Simulation summary

monoclinic cesium yttrium iron sulfide CsYFeS3 in P2_1/m, #11 / r2SCAN+rVV10 shifted to the HSE06 gap / refractive index at 589 nm (at 27° from a): 2.04 / refractive index at 589 nm (at 47° from b): 2.31